According to DFT-r2SCAN, Ho4Zr3O12 (P-1) has a me* at 12° from [011] of 1.2 m_e, a me* at 17° from [011̄] of 1.5 m_e and an effective mass of electrons at an angle of 17° to the crystallographic a axis of 6.1 m_e.
According to DFT-r2SCAN, SrMnPu₂N₄ (Cmcm, orthorhombic) has an electron effective mass along b of 4.8 m_e, an electron effective mass me* along the a direction of 16 m_e and an electron effective mass me* along the c direction of 34 m_e.
At the DFT-r2SCAN level, CsSr₄(BO₃)₃ (Ama2, orthorhombic) shows an electron effective mass along b of 0.66 m_e, an electron effective mass me* along the c direction of 1.0 m_e and an electron effective mass me* along the a direction of 7.2 m_e.
According to r²SCAN+rVV10, C48H20Cl4 (P-1) has a me* at 12° from [110] of 9.7 m_e, an electron effective mass at 26° from the normal to the bc plane of 12 m_e and an effective mass of electrons at an angle of 4° to the normal of the ab plane of 22 m_e.